Computed values

trigonal IrMgLaO₆ (P312) | r²SCAN | magnetic moment: 0.2 μ_B/atom
tetragonal Pt₄PdV₅ (P4/mmm) | r²SCAN | partial DOS of V 3d states at EF per eV and V atom: 1.13 | partial DOS of Pd 4d states at EF per eV and Pd atom: 0.31 | partial DOS of Pt 5d states at EF per eV and Pt atom: 0.24
Ni3PtSi4 (Pm) | PET-OMat-S (machine-learned potential) | modulus of rigidity (Hill average): 66.80 GPa | VRH Young's modulus: 176.8 GPa | excess enthalpy over a mechanical mixture of Pnma NiSi and Pnma PtSi: 8.245 meV per atom | ν_VRH: 0.324 | longitudinal sound speed in the polycrystalline material: 5.756 km/s | polycrystalline shear wave velocity: 2.938 km/s
cubic Cr₄MnZnSe₈ (F4̄3m), T = 300 K | r²SCAN | size of cubic forces relative to harmonic forces in per cent for classical thermal motion: 17 | four-phonon percentage of the total scattering rate of heat-carrying phonons: 5 | percentage of lattice thermal conductivity from wave-like tunnelling: 2
gray arsenic | vdW-DF-cx, Reuss's bound, as under hydrostatic pressure | K0: 48 GPa; vs expt.: bulk modulus 59 GPa
trigonal barium tetragermanate (P321), Al atom occupying a Ge lattice site, 1a site at (0, 0, 0) | r²SCAN with HSE06 band edges (remark: The perfect crystal gains by a distortion that a defect or a carrier set off in another calculation, so it is probably unstable at 0 K, and these numbers are for the undistorted form) | no-phonon line energy for electron trapping by the defect in charge state 0: 3.54 eV | reorganisation energy λ for electron capture by a centre of charge 0: 1.29 eV | average vibrational quantum for electron capture by a centre of charge 0: 59 meV | S (Huang–Rhys, lower bound) for e⁻ capture at q = 0: 22.0 | classical barrier for electron capture by multiphonon emission at a center of charge 0: 0.97 eV | luminescence band maximum for radiative capture of an electron by the defect with charge 0: 2.24 eV
orthorhombic SiS₂(010) on orthorhombic BaZnF₄(010) | r²SCAN+rVV10 | work per unit area to separate the interface into two free surfaces: 0.205 J m⁻² | shortest distance across the interface: 2.97 angstrom | interfacial dipole energy: -0.151 eV
tetragonal GaAg₄Mg₃ (I4/mmm) | r²SCAN | partial DOS of Ag 4d states at EF per eV and Ag atom: 0.026 | partial DOS of Ga 4s states at EF per eV and Ga atom: 0.063 | partial DOS of Ga 4p states at EF per eV and Ga atom: 0.36
tetragonal BeMg₃N₂O (P4/mmm) | r²SCAN | electron effective mass: 0.28 m₀
monoclinic La₆GeAs₅ (C2/m) | r²SCAN+rVV10 | Re(ε) at 633 nm: 5.6 | imaginary relative permittivity (2nk) at 633 nm: 7.7
monoclinic Ta₂Zn₂O₇ (C2/m) | r²SCAN | hole mass along the b-axis: 2.3 m₀ | m* of holes at 11° from the a-axis: 3.1 m₀ | hole effective mass at 11° from the normal to the ab plane: 7.3 m₀
tetragonal NbHfO₄ (P4̄2₁m), neutral Nb-site vacancy, 24-atom cell, μi = μi(pure element) | HSE (remark: doubtful: it includes the strain energy of another functional's geometry) | formation energy: 4.1 eV
monoclinic Cr₂SbS₂ (P2₁/m) | r²SCAN | formation enthalpy: -0.6 eV atom⁻¹
monoclinic Sn₂InBi₃Se₈ (C2/m), N atom occupying a Se lattice site, on the 4i (0.34, 0, 0.32) site | HSE | trap level Et − Ev (0/-): 0.00 eV | trap depth Ec − Et (0/-): 0.65 eV
tetragonal Ta₂Nb₂GeSi (P4mm) | HSE | cell volume per atom: 17 Å³ per atom
tetragonal IrFeCaSi₂ (I4̄m2) | r²SCAN | logarithmic derivative of the magnetic moment with respect to volume: 1.30 | bulk modulus: 123 GPa